Calculated properties

Within r²SCAN, Zr2As (I4/mmm) (at 16 GPa) is found to have a volume of 18 Å³/atom.
VZr6As2 (P-62m, #189) was studied in r²SCAN, where its electrons per atom (filled shells, Zr 4d) equals 3.1, its band centre from the Fermi level (filled shells, Zr 4d) equals -1.75 eV, its electrons per atom (filled shells, V 3d) equals 4.0, its band centre from the Fermi level (filled shells, V 3d) equals -1.45 eV, its electrons per atom (filled shells, As 4s) equals 1.5 and its band centre from the Fermi level (filled shells, As 4s) equals -11.69 eV.
Within r²SCAN, PdIrYCa (F-43m, #216) is found to have an interband ε2 (3 eV) of 6.9 and an interband ε2 (5 eV) of 8.7.
A (10-11) slab of Pd3Ca2Ge (R-3m, #166) (Pd-terminated, with Ca beneath) was studied in r²SCAN, where its work function equals 3.2 eV.
Within r2SCAN+rVV10 with HSE06 band edges, Se vacancy in Al2TeSe2 (I41md) is found to have an emission width at 300 K (hole capture at charge -1) of 0.40 eV.
hexagonal Al4SiC4 (element: C) was studied in r²SCAN, where its mean screening shift of C 1s equals -0.40 eV.
Within r2SCAN with HSE06 band edges, a Ta vacancy defect (VTa) in TaBa3NaO6 (R-3c, #167) (remark: further charges may be stable) is found to have a unpaired electrons (charge +2) of 1, a unpaired electrons (charge +1) of 0.00, a unpaired electrons (charge 0) of 1, a unpaired electrons (charge -1) of 0.00, a unpaired electrons (charge -3) of 0.00 and a unpaired electrons (charge -4) of 1.
BaP (P-62m, #189) was studied in r2SCAN+rVV10, where its energy above hull equals 3 meV/atom, its cohesive energy equals 4.13 eV/atom and its density equals 4.23 g/cm³.